CaMgAsI (P3̄m1), temperature: 300, carriers: holes, doping: 19 by r²SCAN => mobility of holes at 300 K by AMSET along the second-best axis 20 cm²/(V s), share of polar phonons in the pure crystal's scattering of holes at 300 K 93 %, mobility with 10¹⁹ holes per cm³ at 300 K by AMSET 25 cm²/(V s), conductivity with 10¹⁹ holes per cm³ at 300 K by AMSET 40 S/cm, holes' deformation potential 2.0 eV, electronic permittivity, as AMSET was given it 5.3
HoCuS₂ (P3m1), temperature: 300, carriers: holes, doping: 19 by r²SCAN => mobility of holes at 300 K by AMSET along the second-best axis 54 cm²/(V s), share of polar phonons in the pure crystal's scattering of holes at 300 K 96 %, mobility with 10¹⁹ holes per cm³ at 300 K by AMSET 54 cm²/(V s), conductivity with 10¹⁹ holes per cm³ at 300 K by AMSET 86 S/cm, peak figure of merit with holes at 300 K for an assumed lattice 0.40, holes' deformation potential 1.0 eV
KAgCl2 (P4/mmm), temperature: 300, carriers: holes, doping: 19 by r²SCAN => mobility of holes at 300 K by AMSET along the second-best axis 13 cm²/(V s), share of polar phonons in the pure crystal's scattering of holes at 300 K 94 %, mobility with 10¹⁹ holes per cm³ at 300 K by AMSET 17 cm²/(V s), conductivity with 10¹⁹ holes per cm³ at 300 K by AMSET 27 S/cm, peak figure of merit with holes at 300 K for an assumed lattice 0.25, holes' deformation potential 5.0 eV